First-principles data

Task: estimate the DFT-PBEsol result for Zn2CdHgTe2Se2 [C2].
Answer: volume of the conventional unit cell 449.1 Å³, number of formula units Z 2 and volume per atom 28.07 Å³